When neutral Al_Ta (site 4 of 4) in Zr2Ta2AlC3 in P3m1, No. 156 (cell size N_atoms = 48) is calculated with PBEsol, the average DOS within approximately ±0.4 eV of the Fermi level is 0.370 states/eV per atom. When Ni2CuAl in Fmmm, No. 69 is calculated with r2SCAN, the average DOS within approximately ±0.4 eV of the Fermi level is 0.372 states/eV per atom. When ZrAu2Al in Immm is calculated with AM05, the average DOS within approximately ±0.4 eV of the Fermi level is 0.355 states/eV per atom. We ran PBEsol on neutral Ga_Pd (site 1 of 3) in La2Pd3NiGa2 in P3m1, No. 156 (cell size N_atoms = 32) and found that its average DOS within approximately ±0.4 eV of the Fermi level is 0.621 states/eV per atom. When SrCa2YSe4 in P2/m, No. 10 is calculated with PBEsol, the average DOS within approximately ±0.4 eV of the Fermi level is 0.264 states/eV per atom. We ran HSE06 on Nb_Ti in Hf3TiAs4 in P3m1, No. 156 (on 1 of 4 sublattice sites) and found that its average DOS within approximately ±0.4 eV of the Fermi level is 0.274 states/eV per atom. We ran vdW-DF2 on Lu6In3PN2 in C2/m, No. 12 and found that its average DOS within approximately ±0.4 eV of the Fermi level is 0.413 states/eV per atom. When Ca_Pt in MoPt2-type WPt2 (doped with 25% calcium) is calculated with r2SCAN, the average DOS within approximately ±0.4 eV of the Fermi level is 0.698 states/eV per atom. When NbIr2Pt in P4/mmm, No. 123 is calculated with r2SCAN, the average DOS within approximately ±0.4 eV of the Fermi level is 0.526 states/eV per atom, the highest phonon frequency at q = 0 for the cell used in the calculation is 196.9 cm^-1 and the formation energy referenced to the Pm-3m phases of NbIr3 and NbPt3 is 6.513 meV atom⁻¹. We ran HSE06 on Co substituting for Pt in PtNi3GeSi3 in R3 (1 in 4) and found that its average DOS within approximately ±0.4 eV of the Fermi level is 0.260 states/eV per atom. When neutral Au_In in AuIn in P21/m, No. 11 (cell size N_atoms = 24) is calculated with r2SCAN, the average DOS within approximately ±0.4 eV of the Fermi level is 0.310 states/eV per atom. When neutral La_Ga (4-fold site) in La2Ni4InGa3 in P-4m2, No. 115 (cell size N_atoms = 30) is calculated with r2SCAN+rVV10+SOC, the average DOS within approximately ±0.4 eV of the Fermi level is 0.713 states/eV per atom.